Simulation summary

RbTlCa2F6 [Fm-3m]
functional: r2SCAN meta-GGA
convex hull distance ΔE_hull: 21 meV per atom
cohesive energy (E_coh): 4.72 eV/atom
calculated density: 4.57 g/cm³
formation energy with SOC: -3.469 eV/atom

K3BiNi2O6 [No. 12]
functional: r²SCAN+U
convex hull distance ΔE_hull: 4 meV per atom
calculated density: 5.60 g/cm³
formation energy with SOC: -1.375 eV/atom

Ca4EuO(BO3)3 [No. 8]
functional: r2SCAN meta-GGA
convex hull distance ΔE_hull: 0.0 meV per atom
cohesive energy (E_coh): 6.33 eV/atom
calculated density: 3.71 g/cm³

CrSb(PO4)2 [P21/m]
functional: r²SCAN+U
convex hull distance ΔE_hull: 83 meV per atom
calculated density: 3.99 g/cm³
formation energy with SOC: -2.210 eV/atom